Calculated properties

compound, space group, case, functional, average volume per atom [A^3/atom]
CoCu4Ni3, #139, pressure: 15 GPa, DFT (PBEsol), 10.2